Computed values

monoclinic Ba₂NbF₈ in Cm, #8 by r²SCAN -> maximum local spin magnetic moment μ_spin within a sphere 0.49 μ_B
triclinic CaCuW₂O₈ in P1̄, #2 by r2SCAN+U -> maximum local spin magnetic moment μ_spin within a sphere 0.70 μ_B
cubic FeAl₁₂ in Im3̄, #204 by r²SCAN -> maximum local spin magnetic moment μ_spin within a sphere 1.53 μ_B
tetragonal EuAu₂Al₂ in P4/nmm, #129 by r²SCAN -> maximum local spin magnetic moment μ_spin within a sphere 6.82 μ_B
Zr2CoSi in Pmc21 by r²SCAN -> maximum local spin magnetic moment μ_spin within a sphere 1.27 μ_B, altermagnetic stabilisation energy, min E_other − min E_AM -43 meV per magnetic atom
monoclinic Ru₂Sb₃Te in Pm, #6 by r²SCAN -> maximum local spin magnetic moment μ_spin within a sphere 0.46 μ_B
rhombohedral Li₃CrPu₃S₈ in R3̄m, #166 by r²SCAN -> maximum local spin magnetic moment μ_spin within a sphere 4.61 μ_B
NaCo2InF8 in Cmmm by r2SCAN+U -> maximum local spin magnetic moment μ_spin within a sphere 2.64 μ_B
cubic U₄Ru₇As₆ in Im3̄m, #229 by r²SCAN -> maximum local spin magnetic moment μ_spin within a sphere 1.93 μ_B, altermagnetic stabilisation energy, min E_other − min E_AM -40 meV per magnetic atom
tetragonal FeAgZn₂ in P4/mmm, #123 by r²SCAN -> maximum local spin magnetic moment μ_spin within a sphere 2.81 μ_B
KPuO3 in Pm-3m by r2SCAN+U -> maximum local spin magnetic moment μ_spin within a sphere 2.78 μ_B
tetragonal FePtP in P4/nmm, #129 by r²SCAN -> maximum local spin magnetic moment μ_spin within a sphere 1.68 μ_B
Fe2NbIn in P4/mmm by r²SCAN -> maximum local spin magnetic moment μ_spin within a sphere 2.54 μ_B, altermagnetic stabilisation energy, min E_other − min E_AM -126 meV per magnetic atom
tetragonal NbCoRh₂ in P4/mmm, #123 by r²SCAN -> maximum local spin magnetic moment μ_spin within a sphere 1.65 μ_B
monoclinic ScVCl₆ in C2/c, #15 by r2SCAN+U+rVV10 -> maximum local spin magnetic moment μ_spin within a sphere 1.75 μ_B
triclinic LaCrRuO₆ in P1̄, #2 by r2SCAN+U -> maximum local spin magnetic moment μ_spin within a sphere 1.70 μ_B
orthorhombic YScCo₂Al in Imm2, #44 by r²SCAN -> maximum local spin magnetic moment μ_spin within a sphere 1.10 μ_B
monoclinic Tl₂WCl₂F₄ in C2/m, #12 by r2SCAN+U -> maximum local spin magnetic moment μ_spin within a sphere 0.89 μ_B
cubic WCr₄Ir in F4̄3m, #216 by r²SCAN -> maximum local spin magnetic moment μ_spin within a sphere 0.30 μ_B, average spin splitting within 1 eV below the valence band maximum 0.055 eV, average spin splitting within 1 eV above the conduction band minimum 0.089 eV, largest transport spin polarization 15 %
triclinic Y₈C₃Te₂ in P1̄, #2 by r²SCAN -> maximum local spin magnetic moment μ_spin within a sphere 0.12 μ_B
FeMoO4Cl in P4/nmm by r2SCAN+U -> maximum local spin magnetic moment μ_spin within a sphere 3.93 μ_B
tetragonal CaCo₂GeAs in I4mm, #107 by r²SCAN -> maximum local spin magnetic moment μ_spin within a sphere 0.87 μ_B, altermagnetic stabilisation energy, min E_other − min E_AM -63 meV per magnetic atom
WMoMn4 in F-43m by r²SCAN -> maximum local spin magnetic moment μ_spin within a sphere 2.82 μ_B
ZnMn4F10 in R-3m by r2SCAN+U -> maximum local spin magnetic moment μ_spin within a sphere 4.39 μ_B